Computed values

Crystal, Space group, System, Functional, Remark, Result
Hf(SeO₃)₂ (hafnium(IV) selenite), P2₁/c, conduction electrons, HSE06 with spin–orbit coupling, -, S at carrier concentration 1e+18 cm⁻³ and T = 600 K -656 uV/K; S at carrier concentration 1e+19 cm⁻³ and T = 600 K -459 uV/K; S at carrier concentration 1e+20 cm⁻³ and T = 600 K -269 uV/K; S at carrier concentration 1e+21 cm⁻³ and T = 600 K -117 uV/K
Bi₄Y₅Sb, I4/m, -, r2SCAN+rVV10, "metallic, and in good metals electrons carry most of the heat", Pugh's ductility index (B/G) 1.63; speed of longitudinal sound waves 3.84 km/s; shear-wave speed c_s 2.23 km/s; Debye sound velocity v_D 2.48 km/s; Θ_D 235 K; minimum lattice thermal conductivity κ_min 0.47 W/m-K
Ga₃RuNi₄Y₂, P-4m2, -, r2SCAN meta-GGA, -, main component V_zz of the EFG tensor at Y -2.03 ×10²¹ V/m²; η_Q(Y) 0.03; main component V_zz of the EFG tensor at Ru -3.69 ×10²¹ V/m²; η_Q(Ru) 0.00; modulus of the ruthenium nuclear quadrupole coupling e²Qq/h 41.0 MHz; highest Ru NQR frequency 12.3 MHz
Mg₂BaGeSi, I4mm, -, r2SCAN meta-GGA, -, "optical dielectric constant (real part, 633 nm) 13; imaginary part of the dielectric function at 633 nm 18"